Calculated properties

| formula | symmetry | system | theory | remark | result |
|---|---|---|---|---|---|
| trigonal AgSnNb2S4 | #164 | - | r2SCAN | metallic, and in good metals electrons carry most of the heat | bulk/shear modulus ratio 2.63; longitudinal wave velocity 4.76 km/s; shear-wave speed c_s 2.39 km/s; average sound velocity 2.68 km/s; Θ_D 294 K; minimum lattice thermal conductivity κ_min 0.72 W/(m·K) |
| tetragonal NbRhPdAu | #119 | - | r2SCAN | - | niobium 4d occupation number per atom 4.1; mean energy of the filled niobium 4d states measured from the Fermi level -2.97 eV; rhodium 4d occupation number per atom 8.3; mean energy of the filled rhodium 4d states measured from the Fermi level -2.49 eV; palladium 4d occupation number per atom 9.2; mean energy of the filled palladium 4d states measured from the Fermi level -3.53 eV |
| orthorhombic RbMgAlS3 | #63 | - | r2SCAN | - | heat of formation -1.53 eV/atom |
| LN-type ZnSnO3 | - | Zn on the Sn site, in the growth that favours it most | r2SCAN with HSE06 band edges | further charges may be stable | formation energy ΔE_f with the Fermi level at the center of the bandgap 3.14 eV |